Computed values

Task: estimate the r2SCAN result for orthorhombic Sc2Zn in Pnma.
Answer: net spin moment 0.0 μB/atom

Q: What does r2SCAN give for NaInZrSe3 in P21/m?
A: The average nearest-neighbor distance at the 8-coordinate Na site is 3.275 Å.

Q: What does r²SCAN+rVV10 give for tetragonal SnSe2 in I-42d?
A: The bulk modulus K is 19 GPa.

Task: estimate the r²SCAN+rVV10 result for monoclinic ordered SnTe0.25Se0.25S0.5 in P2/m.
Answer: elastic stiffness C11 93.4 GPa, elastic stiffness C12 27.4 GPa, elastic stiffness C13 41.7 GPa, elastic stiffness C22 96.2 GPa, elastic stiffness C23 44.2 GPa and elastic stiffness C33 79.3 GPa

Q: What does r²SCAN+rVV10 on a learned potential's paths give for interstitial sulfur diffusion in monoclinic Hg2CdS3 in Cc (path: the easiest that leads in all three directions)?
A: The migration barrier Em for 3D percolation is 0.29 eV.

Task: estimate the HSE06+D3(BJ) result for a sheet of NaOsOCl4 in C2/m (2 layers) (remark: doubtful).
Answer: net spin moment 0.2 μB/atom

Q: What does r²SCAN+rVV10 give for the ZnSnP2 (100)/InGaAs2 (001) [zincblende (100)] interface (remark: not checked against measurements)?
A: The valence band offset (ZnSnP2 relative to InGaAs2) is -0.20 eV and the conduction band offset (ZnSnP2 relative to InGaAs2) is 0.85 eV.

Task: estimate the r2SCAN result for CdRh2O4 in Fd-3m.
Answer: vibrational free energy F_vib at T = 50 K 69 meV/atom, vibrational free energy F_vib at T = 100 K 68 meV/atom, vibrational free energy F_vib at T = 200 K 60 meV/atom, vibrational free energy F_vib at T = 298 K 44 meV/atom, vibrational free energy F_vib at T = 600 K -38 meV/atom and vibrational free energy F_vib at T = 1000 K -202 meV/atom

Q: What does AM05 give for orthorhombic ordered Cd0.8Zn0.2Se0.4Te0.6 in Imm2?
A: The harmonic mean of the directional hole effective masses is 0.184 m₀.

Q: What does r2SCAN give for monoclinic Sr2PtScO6 in C2/m?
A: The d ln M/d ln V is 0.15 and the bulk modulus (K) is 164 GPa.

Task: estimate the r²SCAN shifted to the HSE06 gap result for monoclinic Li4ZnNpO6 in C2.
Answer: energy at which direct absorption first reaches 1 per micrometre 4.19 eV, calculated E_onset − Eg 0.30 eV, energy at which direct absorption first reaches 10 per micrometre 4.67 eV, optical absorption coefficient for vertical transitions at a wavelength of 589 nm 0.00 per μm and ideal solar cell efficiency for a 0.5 μm thick absorber with direct absorption only 0.0 %

Q: What does HSE06 give for orthorhombic Mg2Be3S4Se in Imm2?
A: The calculated band-gap energy is 3.4 eV.

Q: What does r2SCAN give for orthorhombic LuPa2O6 in Immm?
A: The Pa local moment is 0.39 Bohr magnetons.

Task: estimate the r²SCAN with HSE06 band edges result for interstitial H in La2O2Se in P-3m1.
Answer: ε(+1/−1) − Ev 1.63 eV and Ec − ε(+1/−1) 1.75 eV

Task: estimate the r²SCAN+rVV10 result for trigonal KTlNbCl6 in P-31c.
Answer: effective DOS Nv (T = 300 K) 3e+20 cm⁻³, splitting between the top valence band and the next same-spin band 0.00 eV and energy distance to the opposite-spin VBM 2.22 eV

Q: What does BEEF-vdW give for orthorhombic ordered Mg0.5Cd0.5Te in Pmc21?
A: The calculated band-gap energy is 1.6 eV.

Task: estimate the r²SCAN+rVV10 result for Ba2In2Bi5 in P4/mmm.
Answer: CIE L* 83, CIE a* 1, CIELAB b* 1 and chroma C* 2

Q: What does r²SCAN+rVV10 give for Fd-3m LaNi2(111) on P63/mmc Ru(10-10), fit 2?
A: The W_sep is 3.77 J/m^2, the shortest nearest-neighbor distance across the interface is 2.52 Å and the work function difference (LaNi2 minus Ru) is -1.60 eV.

Q: What does r2SCAN give for monoclinic Sc4FeIn in C2/c?
A: The calculated band-gap energy is 0.0 eV.

Task: estimate the r²SCAN+U result for tetragonal Gd2Mo2O7 in I41/a.
Answer: O 2p orbital occupancy per atom 4.9 and barycentre of the filled part of the O 2p band referenced to the valence band edge Ev -4.03 eV

Task: estimate the r2SCAN result for monoclinic Cu5Zn4Te3O18 in C2/c.
Answer: splitting between the top valence band and the next same-spin band 0.26 eV

Q: What does r2SCAN give for trigonal RaPdPoO6 in P312?
A: The hull distance is 5 meV/atom, the cohesion energy is 4.00 eV/atom, the ρ_calc is 7.03 g cm⁻³ and the formation enthalpy with spin-orbit coupling is -1.176 eV/atom.

Task: estimate the r2SCAN result for SrCaB5O9Cl·H2O in P1.
Answer: electron polaron coupling constant α 3.81, electron polaron binding energy 185 meV, electron-polaron mass m_pol 1.3 m₀, Frohlich coupling strength for holes 11.8 and mean energy of the longitudinal polar phonons 46 meV

Task: estimate the r²SCAN+rVV10 result for the 121Sb Mössbauer spectrum of monoclinic ZrSbS4 in C2/m.
Answer: Sb isomer shift δ (vs. InSb) -2.71 mm/s, Sb Mössbauer quadrupole coupling constant e²qQ -1.39 mm/s, main component Vzz of the EFG tensor at Sb 3.17 ×10²¹ V/m² and ηQ(Sb) 0.39

Q: What does M05-2X give for a Cr(Ag) center in orthorhombic AgNCO in Cmcm (1 in 8)?
A: The total spin moment per cell is 5 Bohr magnetons and the highest spin magnetic moment among all atomic sites is 4.214 Bohr magnetons.

Q: What does r2SCAN give for tetragonal ordered Ba0.5Sr0.5NbO3 in P4/mmm?
A: The bare Drude plasma energy is 4.73 eV, the lowest plasmon energy is 2.17 eV, the width of the transparent window on the high-energy side of the plasmon is 0.54 eV, the localized surface plasmon resonance quality factor −ε1/ε2 at 633 nm is 4.2, the solar-weighted absorptance of an optically thick sample is 36 % and the visible light transmittance of a 10 nm film is 97 %.

Q: What does r²SCAN+rVV10 give for Cr2MnAs2 in P42/nmc?
A: The calculated band-gap energy is 0.0 eV.

Task: estimate the r2SCAN result for trigonal RhPtSn2 in P-3m1.
Answer: bulk modulus K 147 GPa

Task: estimate the r²SCAN+rVV10 result for triclinic GaCrMoTe4 in P-1 (remark: the magnetic order is undecided).
Answer: net spin moment 0.4 μB/atom

Q: What does r2SCAN give for hexagonal Y6MnAl2 in P-62m?
A: The DOS(EF) is 0.59 per eV per atom.

Task: estimate the r2SCAN result for LaNiPdGe2 in I-4m2.
Answer: real permittivity ε′ at 633 nm 4.1 and dielectric loss factor ε″ at 633 nm wavelength 11

Task: estimate the r2SCAN result for Ba4SrAg5 in P4/mmm.
Answer: Ba 5d PDOS at EF (states/eV/Ba atom) 1.27, Sr 4d PDOS at EF (states/eV/Sr atom) 0.93 and Ag 4d PDOS at EF (states/eV/Ag atom) 0.036